tetragonal MgPd$_{5}$Cu$_{2}$ (space group I4/mmm) by DFT-r2SCAN (remark: metallic, and in good metals electrons carry most of the heat) -> bulk-to-shear modulus ratio 3.42, longitudinal elastic wave velocity (v$_{l}$) 4.70 km s⁻¹, S-wave velocity V$_{S}$ 2.16 km s⁻¹, average acoustic velocity 2.43 km s⁻¹, Debye temperature 299 K, minimum lattice contribution to the thermal conductivity 0.86 W/(m·K)